Calculations on Ba6PdAu (No. 163) with r2SCAN meta-GGA yield a magnetic moment of 0.1 μ_B/atom.
Calculations on P6_3mc GaN(10-10) with a C2/c LiTa3O8(010) overlayer with r2SCAN+rVV10 yield a work of separation W_sep of 2.11 J m⁻², a smallest cross-interface atomic separation of 1.91 Å and an interface dipole potential step ΔV of 0.247 eV.
With r2SCAN+U, we obtain for V4Mo2O13 (No. 1) (remark: the magnetic order is undecided) a highest magnetic moment on any atom of 1.42 μ_B, a magnetization of 0.30 T and a magnetic energy difference ΔE = E_other − EFM (lowest-energy other order) of 1 meV per magnetic atom.
With r2SCAN meta-GGA, we obtain for Sr6Ca7 (R-3m) a C11 of 31.8 GPa, a C12 of 8.5 GPa, a C13 of 4.9 GPa, a C33 of 32.8 GPa, a C44 of 5.2 GPa and a C14 of -0.3 GPa.
Calculations on In6P4SbAs (No. 8) (-1.5% (010) biaxial strain) with SevenNet-0 (machine-learned potential) yield an atomic volume of 28 Å³/atom.
With WC, we obtain for YAs2P (No. 6) an electronic DOS in a window of about ±0.2 eV centered on the Fermi energy of 0.080 states/eV per atom.
Calculations on Rb5AgO2S (No. 123) with r2SCAN+rVV10 yield a C11 of 47.8 GPa, a C12 of 8.1 GPa, a C13 of 16.1 GPa, a C33 of 63.0 GPa, a C44 of 6.3 GPa and a C66 of 6.8 GPa.
Calculations on Ca2InN (No. 63) with HSE06 with spin–orbit coupling yield a Seebeck tensor component Saa at 300 K without doping of 15 μV K⁻¹, a Seebeck tensor component Saa at 600 K without doping of 17 μV K⁻¹ and a Seebeck tensor component Saa at 900 K without doping of 14 μV K⁻¹.